Calculated properties

Compound & Space group & System & Functional & Remark & Result \\
\hline
C₂H₁₂Ga₂N₂ & P2₁/c & 2 GPa & r²SCAN+rVV10 & doubtful & hole mass (harmonic mean over directions) 1.874 m_e \\
K₂TlAcO₄ & P2/m & - & r2SCAN meta-GGA & - & electrons per atom (filled shells, K 3p) 5.9; band centre from the valence band top (filled shells, K 3p) -12.55 eV; electrons per atom (filled shells, Tl 6s) 0.9; band centre from the valence band top (filled shells, Tl 6s) -4.98 eV; electrons per atom (filled shells, Tl 6p) 0.7; band centre from the valence band top (filled shells, Tl 6p) -2.17 eV \\
PbMo₃(BO₃)₄ & C2 & - & r²SCAN+U shifted to the HSE06 gap & - & calculated onset above band gap 0.03 eV; onset of direct absorption at 10 per μm 4.41 eV; direct absorption at 589 nm 0.23 per μm; efficiency of an ideal solar cell 0.5 μm thick by direct absorption 22.2 % \\
(120)-oriented trifluoramine surface & Pnma & - & r²SCAN+rVV10 & - & surface energy 0.1 J/m2 \\
Zr₅ZnPb₃ & P6₃/mcm & - & r2SCAN meta-GGA & - & bulk modulus 108 GPa \\
Mg(0001)/layered boron nitride-type BN(0001) interface & - & - & r²SCAN+rVV10 & this method failed its lab check & work of separation 0.23 J/m²; work of adhesion (at most twice the metal's surface energy) 0.23 J/m²; contact angle 131 degrees \\
La2Ni3PdP4 & P-4m2 & - & r2SCAN meta-GGA & - & states at the Fermi level per eV per atom of its element (La 5d) 0.25; states at the Fermi level per eV per atom of its element (La 4f) 0.073; states at the Fermi level per eV per atom of its element (Ni 3d) 0.48; states at the Fermi level per eV per atom of its element (Pd 4d) 0.34; states at the Fermi level per eV per atom of its element (P 3p) 0.26 \\
(310)-oriented ordered In₀.₇₅Al₀.₂₅Bi surface & P4̄3m & - & r²SCAN+rVV10 & perhaps lowered by a distortion & surface energy 0.5 J/m2 \\
CsYMnCl₆ & P312 & - & PBEsol+SOC & - & largest spin moment on one atom 4.444 μB; largest orbital moment on one atom, in size 0.003 μB \\
CrSiO₂ & P2/c & - & r²SCAN+U & - & states at the Fermi level 0.16 per eV per atom \\
(100)-oriented FePtCu₂ surface & I4̄m2 & 3.7 Å thick film & GGA-PBEsol & - & net moment 0.8 μB/atom \\
ZnBeTe2 & I-42d & at 300 K & r²SCAN+rVV10 & - & frequency below which heat is carried (50%) 37 cm-1; frequency below which heat is carried (90%) 96 cm-1 \\
K₂UZrO₆ & Fm3̄m & - & r2SCAN meta-GGA & - & mean Bader charge (K) 0.85 e; mean Bader charge (U) 3.00 e; mean Bader charge (Zr) 2.68 e; mean Bader charge (O) -1.23 e \\
Cd₃Zn₃S₄Se₂ & P3m1 & - & PET-MAD-S 1.6 (machine-learned potential) & - & volume 23 Å³/atom \\
BaAgPO₄ & P4̄2₁m & - & B3LYP & - & median energy of the optical transitions 12.87 eV \\
Ti₂AlC MAX phase & - & isolated Pd impurity & r2SCAN meta-GGA & it replaces Al & heat of solution at saturation 1.23 eV; change of volume -2.0 Å³ per solute atom \\
Na₂(H₂SeO₃)(SeO₄)·H₂O & Cmc2₁ & - & r2SCAN meta-GGA & - & electrons per atom (filled shells, H 1s) 0.4; band centre from the valence band top (filled shells, H 1s) -6.38 eV; electrons per atom (filled shells, Se 4p) 1.8; band centre from the valence band top (filled shells, Se 4p) -4.81 eV; electrons per atom (filled shells, O 2p) 4.9; band centre from the valence band top (filled shells, O 2p) -2.46 eV \\
Fe₂MnGeN & I4/mcm & - & MACE-MPA-0 (machine-learned potential) & not the ground state & bulk modulus 118 GPa \\
InAlSe₃ & Cmc2₁ & at T = 300 K & r²SCAN+rVV10 & - & lattice thermal conductivity within one 100 nm grain (a) 2.7 W/(m K); lattice thermal conductivity within one 100 nm grain (b) 0.41 W/(m K); lattice thermal conductivity within one 100 nm grain (c) 2.1 W/(m K) \\
CaRh₃GaSi & P6̄m2 & - & r2SCAN meta-GGA & - & mean Bader basin volume (Ca) 13.7 Å³; mean Bader basin volume (Rh) 20.3 Å³; mean Bader basin volume (Ga) 13.0 Å³; mean Bader basin volume (Si) 12.0 Å³ \\
MgAl₂SiN₄ & I4̄2m & Si vacancy defect (Vac_Si) & r²SCAN with HSE06 band edges & further charges may be stable & transition level above valence band (-1/-2) 3.41 eV; transition level below conduction band (-1/-2) 1.08 eV \\
Cs₃FeSe₃ & Cmce & - & r2SCAN meta-GGA & - & Curie Weiss temperature -594 K \\
YMo₄N₅ & P2/c & - & r2SCAN meta-GGA & - & calculated band gap 0.0 eV \\
Al8P5Bi3 & Pm & - & HSE06 hybrid DFT & - & energy of formation -0.4 eV/atom \\